First-principles data

According to r2SCAN-L, Ta2WFe (space group P4/mmm) (treated as non-magnetic) has a near-Fermi-level density of states (DOS, window half-width ≈ 0.4 eV) of 0.769 states/eV per atom.
At the DFT-LDA level, Au replacing Co (AuCo) in BaCoGa4 (space group Pmma) (on 1 of 4 sublattice sites) shows a near-Fermi-level density of states (DOS, window half-width ≈ 0.4 eV) of 0.412 states/eV per atom.
According to r2SCAN+D3(BJ), a neutral Pt vacancy (5-fold site) in Ca2Pt3AgGe4 (space group P-4m2) (30-atom cell) has a near-Fermi-level density of states (DOS, window half-width ≈ 0.4 eV) of 0.421 states/eV per atom.
At the optB86b-vdW level, a neutral Al vacancy (11-fold site) in Cu9Al4 (space group P-43m) (52-atom cell) shows a near-Fermi-level density of states (DOS, window half-width ≈ 0.4 eV) of 0.239 states/eV per atom.